Cu3Pd3V2 (No. 21) by mBEEF (remark: not the ground state; doubtful: it includes the strain energy of another functional's geometry) → VPd3–VCu3 mixing energy (I4/mmm endmembers as reference) -112.2 meV/atom